DFT results

| Compound | Symmetry | Method | Lowest optical phonon frequency at Γ (imaginary shown as negative) [cm⁻¹] |
|---|---|---|---|
| MgHfF6 | Fm-3m | SevenNet-l3i5 (machine-learned potential) | 21.03 |